Computed values

formula	symmetry	method	crystallographic density D_x [g cm⁻³]	mean nearest-neighbour distance [Å]	lattice parameter along the a axis [Å]	c lattice constant [Å]	average distance from the K site to its 6 nearest neighbors [Å]
KAsF6	R-3, No. 148	PBEsol	2.764	1.886	5.567	15.31	2.682